Computed values

With r2SCAN+rVV10 with HSE06 band edges, we obtain for Fm-3m TiC(100) on Fm-3m Li3Sb(110), fit 2 (remark: this method failed a lab check: a barrier's change between two metals on one substrate) a Schottky barrier to the conduction band of 0.118 eV and a Schottky barrier to the valence band of 0.911 eV.

Calculations on the IrTe2/single-layer WSe2 contact with r2SCAN+rVV10 with HSE06 band edges (remark: this method failed a lab check: a barrier's change between two contacts, against spectra) yield a Schottky barrier to the conduction band of 1.212 eV and a Schottky barrier to the valence band of 0.537 eV.

With r2SCAN+rVV10 with HSE06 band edges, we obtain for Fm-3m InTe(100) on Pca21 ZrO2(100) (remark: this method failed a lab check: a barrier's change between two metals on one substrate) a Schottky barrier to the conduction band of 1.75 eV and a Schottky barrier to the valence band of 3.75 eV.

With r2SCAN with HSE06 band edges, we obtain for the Ni3Si/O-terminated diamond (111) interface (remark: this method failed its lab check) a Schottky barrier to the conduction band of 4.26 eV and a Schottky barrier to the valence band of 1.04 eV.

Calculations on the PdSi/Si (110) interface, with interfacial Zr with r2SCAN with HSE06 band edges (remark: this method failed its lab check) yield a Schottky barrier to the conduction band of 0.41 eV and a Schottky barrier to the valence band of 0.70 eV.

With r2SCAN with HSE06 band edges, we obtain for the Cu/AlSb (110) interface (remark: this method failed a lab check: a barrier's change between two contacts on one III–V crystal; this method failed a lab check: a barrier's change between two nitrides or other such compounds on Si or Ge) a Schottky barrier to the conduction band of 0.870 eV and a Schottky barrier to the valence band of 0.701 eV. Experimentally, Cu on AlSb has a Schottky barrier for holes of 0.44 eV (p-type).

Calculations on Hf (0001)/Sc2O3 (110) with r2SCAN+rVV10 with HSE06 band edges yield a Schottky barrier to the conduction band of 0.992 eV.

With r2SCAN with HSE06 band edges, we obtain for the ScPd3/AlGaN2 (0001) interface (remark: this method failed its lab check) a Schottky barrier to the conduction band of 2.06 eV and a Schottky barrier to the valence band of 2.12 eV.

With r2SCAN+rVV10 with HSE06 band edges, we obtain for P63/mmc AuSn(0001) on C2/c YNbO4(010) (remark: this method failed a lab check: a barrier's change between two metals on one substrate) a Schottky barrier to the conduction band of 0.836 eV and a Schottky barrier to the valence band of 4.35 eV.

Calculations on the ScSi/GaP (100) interface with r2SCAN with HSE06 band edges (remark: this method failed a lab check: a barrier's change between two contacts on one III–V crystal; this method failed a lab check: a barrier's change between two nitrides or other such compounds on Si or Ge) yield a Schottky barrier to the conduction band of 0.87 eV and a Schottky barrier to the valence band of 1.36 eV.

Calculations on the ScAg/ZnO (0001) interface with r2SCAN with HSE06 band edges (remark: this method failed its lab check) yield a Schottky barrier to the conduction band of 0.01 eV and a Schottky barrier to the valence band of 2.49 eV.

Calculations on Ag(111) on Sn-ended CaSnO3(010) (orthorhombic perovskite structure) with r2SCAN+rVV10 with HSE06 band edges yield a Schottky barrier to the conduction band of 1.33 eV.